Ac4GaCl5 (Immm) by DFT-HSE06 → calculated fundamental gap including spin–orbit effects 0.00 eV
BaTi3Bi4 (Fmmm) by r²SCAN+rVV10 → calculated fundamental gap including spin–orbit effects 0.00 eV
GaAs (gallium(III) arsenide) (F$\bar{4}$3m) by DFT-HSE06 → calculated spin-orbit-corrected bandgap E$_g$ 1.34 eV [experiment: band gap = 1.4 eV (cubic, 298 K)]
FrInPb (P4/nmm) by DFT-r2SCAN → calculated fundamental gap including spin–orbit effects 0.00 eV
Zr$_4$CuSb$_7$ (P4bm) by DFT-r2SCAN → calculated fundamental gap including spin–orbit effects 0.00 eV
LuAu$_3$ (Pmmn) by DFT-r2SCAN → calculated fundamental gap including spin–orbit effects 0.00 eV
LaCoSn$_2$ (Cmcm) by DFT-r2SCAN → calculated fundamental gap including spin–orbit effects 0.00 eV
Rb$_4$Ac$_3$NpTe$_8$ (R$\bar{3}$m) by r²SCAN+rVV10 → calculated fundamental gap including spin–orbit effects 1.24 eV
Hf$_2$RhAs (P2$_1$/m) by DFT-r2SCAN → calculated fundamental gap including spin–orbit effects 0.00 eV
LaPt$_2$Sb (Pnma) by DFT-HSE06 → calculated fundamental gap including spin–orbit effects 0.00 eV
W$_3$B$_2$ (Immm) by DFT-r2SCAN → calculated fundamental gap including spin–orbit effects 0.00 eV
Ca$_4$Ti$_3$SnSi$_4$O$_{20}$ (P$\bar{1}$) by DFT-HSE06 → calculated fundamental gap including spin–orbit effects 4.95 eV